Within vdW-DF-cx, zinc cobaltite in #227 is found to have a unit-cell volume of 524.2 Å³ and a number of atoms in the cell of 56.

CsAuCl$_3$ in #10 was studied in rev-vdW-DF2, where its conventional cell volume (Z = 1) equals 149.9 Å³.

YbAcS$_3$ in #63 was studied in DFT (r2SCAN), where its conventional cell volume equals 502.4 Å³ and its number of atoms in the cell equals 20.

pyrite-type magnesium fluoride was studied in SevenNet-0 (machine-learned potential), where its cell volume V equals 124.8 Å³ and its number of atoms in the cell equals 12.